DFT results

tetragonal Be2 Co2 Th1 (I4/mmm, tetragonal) was studied in the learned potential PET-OMATPES, where its relative energy ΔE of the lowest-energy competitor found (crystal = 0, energies and relaxed geometries from the same ML force field) equals 42 meV/atom.